compound & symmetry & method & formation energy from the elements [eV/atom] \\
\hline
Ba$_3$ScB$_9$O$_{18}$ & #176 & r2SCAN meta-GGA & -2.9 \\